First-principles data

When Mg3Au2In [Pmc21] is calculated with r2SCAN meta-GGA, the EFG tensor eigenvalue V_zz for In is -5.68 ×10²¹ V/m², the EFG asymmetry parameter η at the In site is 0.43, the magnitude of the In quadrupole coupling constant is 106 MHz and the highest nuclear quadrupole resonance frequency of indium is 17.4 MHz.

We ran r²SCAN+rVV10 on Mg(ClO2)2·6H2O [P42/nmc] and found that its effective mass of electrons in the (001) plane is 1.9 m₀ and its electron effective mass along [001] is 5.3 m₀.

When CuMnBr6 [C2/m] is calculated with r²SCAN+U+rVV10, the energy above the hull (EAH) is 133 meV/atom and the crystal density is 4.55 g/cm³.

When hexagonal Sn3Pd2RuMg3 [P-62m, No. 189] is calculated with r2SCAN meta-GGA, the V/N is 19 Å³/atom.

We ran r2SCAN meta-GGA on monoclinic Sn(SeO3)2 (stannic selenite) [P2_1/c, No. 14] and found that its highest lattice vibrational frequency is 898 cm-1, its frequency of the highest longitudinal optical (LO) mode at the Γ point is 896 cm-1, its first moment of the normalized phonon density of states is 372 cm-1, its θ_D (from mean phonon frequency) is 714 K, its width of the widest forbidden frequency range between phonon bands is 101 cm-1 and its zero-point energy is 69.2 meV/atom.

When tetragonal PbSnZnBeAs4 [I-4, No. 82] is calculated with MACE-MPA-0 (machine-learned potential), the Voigt–Reuss–Hill shear modulus is 25.02 GPa, the aggregate Young's modulus Y (VRH) is 65.81 GPa, the elastic stiffness constant C11 is 80.45 GPa, the elastic stiffness constant C12 is 47.08 GPa, the elastic stiffness constant C13 is 48.63 GPa and the elastic stiffness constant C33 is 84.90 GPa.

When cubic Ba2ErNbO6 (barium erbium niobate) [Fm-3m, No. 225] is calculated with HSE06 hybrid DFT, the high-frequency dielectric constant is 4.22, the refr. index is 2.05, the refractive index anisotropy (Δn) is 0.000, the reflectivity below the band gap is 0.119 and the α_el is 18.4 Å³ per formula unit.

When an orthorhombic YbCeS3(100) slab [Cmcm, No. 63] (top layer YbCeS3, then YbCeS3) is calculated with r2SCAN meta-GGA, the site-projected magnetic moment of the outermost Ce atoms is 0.70 Bohr magnetons and the site-projected magnetic moment of the outermost Yb atoms is 0.53 Bohr magnetons.

We ran r²SCAN with HSE06 band edges on interstitial N in MgGeN2 [I-42d] (remark: further charges may be stable) and found that its number of unpaired spins in charge state +2 is 1, its number of unpaired spins in charge state +1 is 2, its number of unpaired spins in charge state 0 is 1 and its number of unpaired spins in charge state -1 is 0.00.

We ran r2SCAN meta-GGA on tetragonal NiCoCaB2 [I-4m2, No. 119] and found that its D(E_F) is 0.33 per eV per atom.

When rhombohedral BiCa2At [R-3m, No. 166] is calculated with r²SCAN+rVV10, the effective mass of electrons in the (001) plane is 0.18 m₀ and the electron effective mass along [001] is 0.25 m₀.

We ran r2SCAN meta-GGA on orthorhombic Fe6MnB2 [Immm, No. 71] and found that its average QTAIM atomic volume of Mn is 11.0 Å3, its average QTAIM atomic volume of Fe is 10.9 Å3 and its average QTAIM atomic volume of B is 8.6 Å3.

When Gd3BiO4I4 [Amm2] is calculated with r²SCAN+rVV10, the magnetic moment per atom is 0.0 μ_B/atom.

We ran r2SCAN meta-GGA on trigonal V8Nb3Ti [P3m1, No. 156] and found that its shear modulus is 28.8 GPa, its Young's modulus (Y) is 82.2 GPa, its lateral contraction ratio ν is 0.43, its crystal density is 6.79 g/cm³, its B is 186 GPa and its universal anisotropy index (5G_V/G_R + K_V/K_R − 6) is 0.33.

When monoclinic SnRh4Si3 [Pm, No. 6] is calculated with r2SCAN meta-GGA, the E_form is -0.7 eV per atom.

We ran r2SCAN meta-GGA on NiTi2S4 [Fd-3m] and found that its real part of the dielectric function at 633 nm is -3.4 and its dielectric loss factor ε″ at 633 nm wavelength is 8.1.

When Al_{Mg} in orthorhombic BiMgBa2Sb [Cmc2_1, No. 36] (in the growth limit that most favours this defect) is calculated with r²SCAN+rVV10 with HSE06 band edges, the formation energy at the VBM for charge state +1 is -0.27 eV, the formation energy at the VBM for charge state 0 is 0.91 eV and the formation energy at the VBM for charge state -1 is 2.27 eV.

When orthorhombic CoNdSb3 [Pbcm, No. 57] is calculated with r2SCAN meta-GGA, the E_form is -0.6 eV per atom.

We ran r2SCAN meta-GGA on monoclinic Nb5TiC6 [C2/m, No. 12] and found that its C44 is 235 GPa, its C55 is 238 GPa, its C66 is 207 GPa, its C15 is -37.2 GPa, its C25 is 35.2 GPa and its C35 is 1.2 GPa.

When tetragonal Cd5PoS4 [I-4m2, No. 119] is calculated with r²SCAN+rVV10 shifted to the HSE06 gap, the zero-frequency electronic refractive index is 2.60, the high-frequency dielectric constant is 6.76, the real part of the complex refractive index at 589 nm is 2.67, the zero-frequency electronic birefringence Δn(0) is 0.105, the birefringence Δn at 589 nm is 0.086 and the photon energy at which the direct absorption coefficient reaches 1 μm⁻¹ is 0.78 eV.

When tetragonal Fe4YGe2 [P4_2/mnm, No. 136] is calculated with r2SCAN meta-GGA, the magnetic moment per atom is 1.4 μ_B/atom.

We ran HSE06 hybrid DFT on Na4HgF7 [Cm] and found that its largest absolute integrated magnetization in any Hg atomic sphere is 0.23 Bohr magnetons and its largest absolute integrated magnetization in any F atomic sphere is 0.18 Bohr magnetons.

When tetragonal Ir2MnTa [I-4m2, No. 119] is calculated with DFT (PBEsol) (remark: not the ground state), the softest optical mode frequency at q = 0 (negative if unstable) is 116.1 cm-1.

When SrCuZnSi2 [I-4m2] is calculated with r2SCAN meta-GGA, the bulk modulus K is 82 GPa.

When Sr3Ir2In3 [C2/m] is calculated with r2SCAN meta-GGA, the width of the hyperbolic region is 0.00 eV and the average interband ε₂ between 800 and 2500 nm is 32.

We ran r²SCAN+U on rhombohedral BaMo2P3O12 [R-3c, No. 167] and found that its E_form is -2.6 eV per atom.

We ran r²SCAN+rVV10 on LaCu2(0001)/Ta2O5(100) and found that its closest atomic contact across the interface is 2.33 Å and its interface dipole potential is -1.70 eV.

When orthorhombic Cu2IrSc6 [Immm, No. 71] is calculated with r2SCAN meta-GGA, the average QTAIM atomic volume of Sc is 13.9 Å3, the average QTAIM atomic volume of Ir is 38.3 Å3 and the average QTAIM atomic volume of Cu is 24.1 Å3.

When Se on Mo's site in WMoSe4 [Cmm2] (in the growth that favours it most) is calculated with r²SCAN+rVV10 with HSE06 band edges (remark: further charges may be stable), the ΔH_f (E_F = E_VBM + E_g/2) is 2.61 eV.

When V_{As} in monoclinic AgK2As3Se6 [P2_1/c, No. 14] (Wyckoff site 4e at 0.39, 0.17, 0.51, growth conditions giving the lowest defect formation energy) is calculated with r²SCAN+rVV10 with HSE06 band edges (remark: further charges may be stable), the formation energy at the VBM for charge state +1 is 0.18 eV, the formation energy at the VBM for charge state 0 is 1.08 eV, the formation energy at the VBM for charge state -1 is 1.80 eV and the formation energy at the VBM for charge state -3 is 4.55 eV.

When an orthorhombic Y4LaP5(010) slab [Immm, No. 71] (11.4-Å-thick slab) is calculated with EV93, the calculated band gap is 0.0 eV.

We ran r2SCAN meta-GGA on monoclinic ScY2LaS4 [P2/m, No. 10] and found that its imaginary part of the interband dielectric function at 3 eV is 1.6 and its imaginary part of the interband dielectric function at 5 eV is 4.4.